Within our DFT code (r2SCAN), Al-doped 4H-SiC (10^17.7 cm⁻³) grown at 1300 °C with an anion share of 0.8 is found to have a log10 of the free hole concentration p in cm⁻³ of 17.24 and a dopant supersaturation of -1.08 eV.
Within VASP (PBEsol), zinc-doped GaAs with a dopant concentration of 10^18.8 cm⁻³, grown at 500 °C and anion share 1 is found to have a log10 of the free hole concentration p in cm⁻³ of 18.80, an acceptor ionization energy of 0.0212 eV, a log10 of the compensating charge density in cm⁻³ of 14.49 and a dopant supersaturation of -0.515 eV.
beryllium-doped BAs with a dopant concentration of 10^17.7 cm⁻³, grown at 900 °C and anion share 1 was studied in our DFT code (r2SCAN), where its log10 of the free hole concentration p in cm⁻³ equals 17.58, its acceptor ionization energy equals 0.0464 eV, its log₁₀ solid solubility (cm⁻³) equals 19.52 and its dopant supersaturation equals -0.716 eV.
Within HSE (33% exact exchange) defect energies in mass action, ZnTe, doped with 10^20.2 cm⁻³ As, grown at 1000 °C with anion share 0.23 and 10^−1 bar of hydrogen, annealed at 500 °C is found to have a log10 of the free hole concentration p in cm⁻³ of 20.02.
tantalum-doped WS₂ with a dopant concentration of 10^20.6 cm⁻³, annealed at 425 °C after growth at 1000 °C, an anion share of 0.75 and a hydrogen partial pressure of 10^−3.5 bar was studied in our DFT code (r2SCAN) (remark: hydrogen from H2 or its compound with the anion, whichever gives it the lower chemical potential), where its log10 of the free hole concentration p in cm⁻³ equals 20.60 and its dopant supersaturation equals -0.113 eV.
GaP, doped with 10^18.5 cm⁻³ Mg, grown at 800 °C with anion share 0.5 was studied in our DFT code (r2SCAN), where its log10 of the free hole concentration p in cm⁻³ equals 18.41, its acceptor ionization energy equals 0.0392 eV, its log10 of the compensating charge density in cm⁻³ equals 12.62 and its dopant supersaturation equals -0.0335 eV.
Within our DFT code (r2SCAN), 10^18.15 cm⁻³ B-doped silicon grown at a temperature of 1200 °C is found to have a log10 of the free hole concentration p in cm⁻³ of 18.11, a log₁₀ solid solubility (cm⁻³) of 20.15 and a dopant supersaturation of -0.723 eV.
Within VASP (PBEsol), zinc-doped GaSb with a dopant concentration of 10^20.21 cm⁻³, grown at 700 °C and anion share 1 is found to have a log10 of the free hole concentration p in cm⁻³ of 20.21, an acceptor ionization energy of 0.0105 eV, a log10 of the compensating charge density in cm⁻³ of 16.26 and a dopant supersaturation of -0.478 eV.
SnS, doped with 10^20.35 cm⁻³ Na, grown at 700 °C with anion share 1 was studied in VASP (PBEsol with hybrid band edges), where its log10 of the free hole concentration p in cm⁻³ equals 20.36, its acceptor ionization energy equals 0.00140 eV, its log10 of the compensating charge density in cm⁻³ equals 16.51 and its dopant supersaturation equals -0.110 eV.
Within VASP (PBEsol with hybrid band edges), sodium-doped SnSe with a dopant concentration of 10^18.92 cm⁻³, grown at 350 °C and anion share 0.9 is found to have a log10 of the free hole concentration p in cm⁻³ of 18.92, a log10 of the compensating charge density in cm⁻³ of 12.96 and a dopant supersaturation of -0.167 eV.
ZnSe–50% ZnTe solid solution with 10^18 cm⁻³ N doping, grown at 600 °C (anion share 0) was studied in VASP (PBEsol), where its log10 of the free hole concentration p in cm⁻³ equals 17.82, its acceptor ionization energy equals 0.0633 eV and its dopant supersaturation equals 0.147 eV.
Within our DFT code (r2SCAN), ZnTe–35% CdTe solid solution with 10^17 cm⁻³ As doping, grown at 900 °C (anion share 0) is found to have a log10 of the free hole concentration p in cm⁻³ of 17.44, a log₁₀ solid solubility (cm⁻³) of 20.10 and a dopant supersaturation of -1.32 eV.
magnesium-doped InP with a dopant concentration of 10^16.7 cm⁻³, grown at 1000 °C and anion share 0.4 was studied in VASP (PBEsol with hybrid band edges), where its log10 of the free hole concentration p in cm⁻³ equals 16.68, its log10 of the compensating charge density in cm⁻³ equals 15.03, its log₁₀ solid solubility (cm⁻³) equals 20.10 and its dopant supersaturation equals -0.967 eV.
Within VASP (PBEsol), CuInS2, doped with 10^19 cm⁻³ Mg, grown at 850 °C with anion share 1 and copper share 1 is found to have a log10 of the free hole concentration p in cm⁻³ of 20.62, a log10 of the compensating charge density in cm⁻³ of 18.16, a log₁₀ solid solubility (cm⁻³) of 20.46 and a dopant supersaturation of -0.343 eV.
Within VASP (PBEsol), silicon alloyed with 10% germanium and grown at 650 °C with 10^19.55 aluminum atoms per cubic centimeter is found to have a log10 of the free hole concentration p in cm⁻³ of 19.55, an acceptor ionization energy of 0.0286 eV, a log₁₀ solid solubility (cm⁻³) of 18.42 and a dopant supersaturation of 0.248 eV.
Within HSE (33% exact exchange) defect energies in mass action, GaP, doped with 10^19.8 cm⁻³ Be and 10^19.7 cm⁻³ Te, grown at 1000 °C with anion share 0.35 is found to have a log10 of the free hole concentration p in cm⁻³ of 18.99.
a solid solution of 10 mol% CdTe in ZnTe, P-doped at a level of 10^17.05 cm⁻³, grown under hydrogen (10^0 bar, 1000 °C, anion share 0) and thermally annealed at 400 °C was studied in our DFT code (r2SCAN), where its log10 of the free hole concentration p in cm⁻³ equals 17.77, its acceptor ionization energy equals 0.0452 eV, its log10 of the compensating charge density in cm⁻³ equals 13.9 and its dopant supersaturation equals -1.45 eV.
Within our DFT code (r2SCAN), SnO, doped with 10^18.3 cm⁻³ Tl, grown at 550 °C with anion share 1 is found to have a log10 of the free hole concentration p in cm⁻³ of 19.36, a log₁₀ solid solubility (cm⁻³) of 19.96 and a dopant supersaturation of -0.374 eV.
silicon alloyed with 25% germanium and grown at 900 °C with 10^20.44 gallium atoms per cubic centimeter was studied in our DFT code (r2SCAN), where its log10 of the free hole concentration p in cm⁻³ equals 20.44, its log₁₀ solid solubility (cm⁻³) equals 20.44 and its dopant supersaturation equals 0.00227 eV.
niobium-doped MoSe₂ with a dopant concentration of 10^17.6 cm⁻³, grown at 1100 °C and anion share 0.65 was studied in VASP (PBEsol), where its log10 of the free hole concentration p in cm⁻³ equals 17.42, its acceptor ionization energy equals 0.0840 eV, its log₁₀ solid solubility (cm⁻³) equals 21.17 and its dopant supersaturation equals -1.55 eV.
Within HSE (33% exact exchange) defect energies in mass action, a solid solution of 40 mol% AlSb in GaSb, Be-doped at a level of 10^18.2 cm⁻³, grown under hydrogen (10^−3 bar, 400 °C, anion share 0.6) and thermally annealed at 350 °C is found to have a log10 of the free hole concentration p in cm⁻³ of 18.20 and a dopant supersaturation of -0.154 eV.
SnSe–35% SnS solid solution with 10^19.9 cm⁻³ Na doping, grown at 700 °C (anion share 1) was studied in our DFT code (r2SCAN), where its log10 of the free hole concentration p in cm⁻³ equals 20.44, its log₁₀ solid solubility (cm⁻³) equals 20.69 and its dopant supersaturation equals -0.259 eV.
Within our DFT code (r2SCAN), 10^20.2 cm⁻³ Al-doped germanium grown at a temperature of 580 °C is found to have a log10 of the free hole concentration p in cm⁻³ of 20.20, an acceptor ionization energy of 0.00709 eV and a dopant supersaturation of -0.263 eV.
cadmium-doped GaSe with a dopant concentration of 10^17.2 cm⁻³, grown at 900 °C and anion share 0.7 was studied in our DFT code (r2SCAN), where its log10 of the free hole concentration p in cm⁻³ equals 16.89, its log₁₀ solid solubility (cm⁻³) equals 18.47 and its dopant supersaturation equals -0.430 eV.